1. tetragonal CoRhPt₂ (P4mm, no. 99): r²SCAN plasma energy ħω_p 7.06 eV, RMS Fermi velocity 5.71 ×10⁵ m/s, product of electrical resistivity ρ and carrier mean free path λ 6.37 ×10⁻¹⁶ Ω m², plasma frequency along the direction where it is lowest 5.81 eV, ω_p,max 7.61 eV, ρλ product along the best axis 5.48 ×10⁻¹⁶ Ω m²
2. Co3MnTe4 (P-43m): r²SCAN plasma energy ħω_p 0.55 eV, RMS Fermi velocity 1.40 ×10⁵ m/s, product of electrical resistivity ρ and carrier mean free path λ 273 ×10⁻¹⁶ Ω m²
3. orthorhombic La₂YPd₂AgIn₃ (Amm2, no. 38): r²SCAN plasma energy ħω_p 3.22 eV, RMS Fermi velocity 4.04 ×10⁵ m/s, product of electrical resistivity ρ and carrier mean free path λ 21.9 ×10⁻¹⁶ Ω m², plasma frequency along the direction where it is lowest 2.20 eV, ω_p,max 4.60 eV, ρλ product along the best axis 11.2 ×10⁻¹⁶ Ω m²
4. Sc2AlN (C2/c): r²SCAN plasma energy ħω_p 2.25 eV, RMS Fermi velocity 3.14 ×10⁵ m/s, product of electrical resistivity ρ and carrier mean free path λ 32.6 ×10⁻¹⁶ Ω m², plasma frequency along the direction where it is lowest 1.19 eV, ω_p,max 2.65 eV, ρλ product along the best axis 24.1 ×10⁻¹⁶ Ω m²
5. orthorhombic ordered Ba₀.₅Sr₀.₅In₂ (Imm2, no. 44): r²SCAN plasma energy ħω_p 2.38 eV, RMS Fermi velocity 5.84 ×10⁵ m/s, product of electrical resistivity ρ and carrier mean free path λ 54.1 ×10⁻¹⁶ Ω m², plasma frequency along the direction where it is lowest 1.97 eV, ω_p,max 2.94 eV, ρλ product along the best axis 37.6 ×10⁻¹⁶ Ω m²
6. tetragonal SrRuIrAs₂ (I4̄m2, no. 119): r²SCAN plasma energy ħω_p 3.43 eV, RMS Fermi velocity 4.93 ×10⁵ m/s, product of electrical resistivity ρ and carrier mean free path λ 22.4 ×10⁻¹⁶ Ω m², plasma frequency along the direction where it is lowest 2.57 eV, ω_p,max 3.79 eV, ρλ product along the best axis 19.4 ×10⁻¹⁶ Ω m²
7. tetragonal Y₄Sn₂N (I4/mmm, no. 139): r²SCAN plasma energy ħω_p 2.21 eV, RMS Fermi velocity 2.43 ×10⁵ m/s, product of electrical resistivity ρ and carrier mean free path λ 27.4 ×10⁻¹⁶ Ω m², plasma frequency along the direction where it is lowest 1.99 eV, ω_p,max 2.31 eV, ρλ product along the best axis 24.8 ×10⁻¹⁶ Ω m²
8. monoclinic InSnTe₃ (C2/m, no. 12): r2SCAN+rVV10 plasma energy ħω_p 2.75 eV, RMS Fermi velocity 5.90 ×10⁵ m/s, product of electrical resistivity ρ and carrier mean free path λ 40.8 ×10⁻¹⁶ Ω m², plasma frequency along the direction where it is lowest 1.51 eV, ω_p,max 3.92 eV, ρλ product along the best axis 20.8 ×10⁻¹⁶ Ω m²
9. orthorhombic Zr₃InS (Cmcm, no. 63): r²SCAN plasma energy ħω_p 3.05 eV, RMS Fermi velocity 3.60 ×10⁵ m/s, product of electrical resistivity ρ and carrier mean free path λ 20.3 ×10⁻¹⁶ Ω m², plasma frequency along the direction where it is lowest 2.32 eV, ω_p,max 4.13 eV, ρλ product along the best axis 12.2 ×10⁻¹⁶ Ω m²
10. monoclinic BaPt₂SnBi (P2₁/m, no. 11): r2SCAN+rVV10 plasma energy ħω_p 4.27 eV, RMS Fermi velocity 6.28 ×10⁵ m/s, product of electrical resistivity ρ and carrier mean free path λ 17.7 ×10⁻¹⁶ Ω m², plasma frequency along the direction where it is lowest 3.43 eV, ω_p,max 4.70 eV, ρλ product along the best axis 14.5 ×10⁻¹⁶ Ω m²
11. hexagonal ZrCu₄Al (P6/mmm, no. 191): r²SCAN plasma energy ħω_p 5.07 eV, RMS Fermi velocity 4.71 ×10⁵ m/s, product of electrical resistivity ρ and carrier mean free path λ 10.0 ×10⁻¹⁶ Ω m², plasma frequency along the direction where it is lowest 4.70 eV, ω_p,max 5.24 eV, ρλ product along the best axis 9.30 ×10⁻¹⁶ Ω m²
12. tetragonal YScGa₆ (P4/mmm, no. 123): r²SCAN plasma energy ħω_p 6.69 eV, RMS Fermi velocity 8.57 ×10⁵ m/s, product of electrical resistivity ρ and carrier mean free path λ 10.3 ×10⁻¹⁶ Ω m², plasma frequency along the direction where it is lowest 6.66 eV, ω_p,max 6.77 eV, ρλ product along the best axis 10.1 ×10⁻¹⁶ Ω m²